Computed values

Q: What does r2SCAN give for trigonal Ca1 Mg2 P2 (P-3m1, no. 164) (evaluated at temperature T = 300 K)?
A: The lattice thermal conductivity along the a axis within a single 100 nm grain is 6.0 W/(m K), the grain-interior phonon thermal conductivity parallel to b at 100 nm grain size is 6.0 W/(m K) and the c-axis lattice thermal conductivity of a single 100 nm grain is 5.0 W/(m K).

Q: What does r2SCAN give for SbO(AsO4) (C2/c) (at 300 K)?
A: The lattice thermal conductivity along the a axis within a single 100 nm grain is 5.2 W/(m K), the grain-interior phonon thermal conductivity parallel to b at 100 nm grain size is 4.6 W/(m K) and the c-axis lattice thermal conductivity of a single 100 nm grain is 7.3 W/(m K).

Task: estimate the r2SCAN result for orthorhombic La2 O4 Pt1 (Cmce, no. 64) (evaluated at temperature T = 300 K).
Answer: lattice thermal conductivity along the a axis within a single 100 nm grain 2.5 W/(m K), grain-interior phonon thermal conductivity parallel to b at 100 nm grain size 7.0 W/(m K) and c-axis lattice thermal conductivity of a single 100 nm grain 7.6 W/(m K)

Task: estimate the r²SCAN+U result for monoclinic Cr1 K1 O7 V2 (P2/c, no. 13) (evaluated at temperature T = 300 K).
Answer: lattice thermal conductivity along the a axis within a single 100 nm grain 1.1 W/(m K), grain-interior phonon thermal conductivity parallel to b at 100 nm grain size 3.7 W/(m K) and c-axis lattice thermal conductivity of a single 100 nm grain 4.8 W/(m K)

Q: What does r2SCAN give for tetragonal Cd5 O1 S4 (I-4m2, no. 119) (evaluated at temperature T = 300 K)?
A: The lattice thermal conductivity along the a axis within a single 100 nm grain is 4.1 W/(m K), the grain-interior phonon thermal conductivity parallel to b at 100 nm grain size is 4.1 W/(m K) and the c-axis lattice thermal conductivity of a single 100 nm grain is 2.0 W/(m K).

Q: What does r2SCAN give for tetragonal O4 Pd1 S1 (P4<sub>2</sub>/m, no. 84) (evaluated at temperature T = 300 K)?
A: The lattice thermal conductivity along the a axis within a single 100 nm grain is 8.6 W/(m K), the grain-interior phonon thermal conductivity parallel to b at 100 nm grain size is 8.6 W/(m K) and the c-axis lattice thermal conductivity of a single 100 nm grain is 9.5 W/(m K).

Task: estimate the r²SCAN+U result for rhombohedral B2 Cr1 Ga1 O6 (R-3, no. 148) (evaluated at temperature T = 600 K).
Answer: lattice thermal conductivity along the a axis within a single 100 nm grain 8.3 W/(m K), grain-interior phonon thermal conductivity parallel to b at 100 nm grain size 8.3 W/(m K) and c-axis lattice thermal conductivity of a single 100 nm grain 6.8 W/(m K)

Task: estimate the r2SCAN result for orthorhombic Bi1 Ir1 O8 Sc2 (Cmmm, no. 65) (evaluated at temperature T = 600 K).
Answer: lattice thermal conductivity along the a axis within a single 100 nm grain 5.0 W/(m K), grain-interior phonon thermal conductivity parallel to b at 100 nm grain size 4.2 W/(m K) and c-axis lattice thermal conductivity of a single 100 nm grain 8.6 W/(m K)

Q: What does r2SCAN give for monoclinic As1 P1 Rh1 (P2<sub>1</sub>/c, no. 14) (evaluated at temperature T = 600 K)?
A: The lattice thermal conductivity along the a axis within a single 100 nm grain is 9.3 W/(m K), the grain-interior phonon thermal conductivity parallel to b at 100 nm grain size is 11 W/(m K) and the c-axis lattice thermal conductivity of a single 100 nm grain is 10 W/(m K).

Task: estimate the r2SCAN result for monoclinic Ca2 O8 Pd3 (C2/m, no. 12) (evaluated at temperature T = 300 K).
Answer: lattice thermal conductivity along the a axis within a single 100 nm grain 6.3 W/(m K), grain-interior phonon thermal conductivity parallel to b at 100 nm grain size 12 W/(m K) and c-axis lattice thermal conductivity of a single 100 nm grain 12 W/(m K)

Task: estimate the r2SCAN result for Mg4Sb2O9 (P-3c1) (at 300 K).
Answer: lattice thermal conductivity along the a axis within a single 100 nm grain 6.3 W/(m K), grain-interior phonon thermal conductivity parallel to b at 100 nm grain size 6.3 W/(m K) and c-axis lattice thermal conductivity of a single 100 nm grain 5.6 W/(m K)

Q: What does r²SCAN+rVV10 give for monoclinic Se5 Sr6 Te1 (C2/m, no. 12) (evaluated at temperature T = 300 K)?
A: The lattice thermal conductivity along the a axis within a single 100 nm grain is 5.0 W/(m K), the grain-interior phonon thermal conductivity parallel to b at 100 nm grain size is 4.3 W/(m K) and the c-axis lattice thermal conductivity of a single 100 nm grain is 5.1 W/(m K).

Q: What does r2SCAN give for stannite-type Cu<sub>2</sub>FeSnSe<sub>4</sub> (evaluated at temperature T = 300 K)?
A: The lattice thermal conductivity along the a axis within a single 100 nm grain is 3.0 W/(m K), the grain-interior phonon thermal conductivity parallel to b at 100 nm grain size is 3.0 W/(m K) and the c-axis lattice thermal conductivity of a single 100 nm grain is 2.5 W/(m K).

Q: What does r2SCAN give for hexagonal Eu<sub>2</sub>O<sub>3</sub> (evaluated at temperature T = 300 K)?
A: The lattice thermal conductivity along the a axis within a single 100 nm grain is 4.7 W/(m K), the grain-interior phonon thermal conductivity parallel to b at 100 nm grain size is 4.7 W/(m K) and the c-axis lattice thermal conductivity of a single 100 nm grain is 4.5 W/(m K).

Task: estimate the r2SCAN result for orthorhombic Al2 Ba1 O4 (Ama2, no. 40) (evaluated at temperature T = 300 K).
Answer: grain-interior phonon thermal conductivity parallel to b at 100 nm grain size 1.5 W/(m K)

Task: estimate the r2SCAN result for trigonal Gd1 Li3 Sb2 (P-3m1, no. 164) (evaluated at temperature T = 300 K).
Answer: lattice thermal conductivity along the a axis within a single 100 nm grain 3.5 W/(m K), grain-interior phonon thermal conductivity parallel to b at 100 nm grain size 3.5 W/(m K) and c-axis lattice thermal conductivity of a single 100 nm grain 2.5 W/(m K)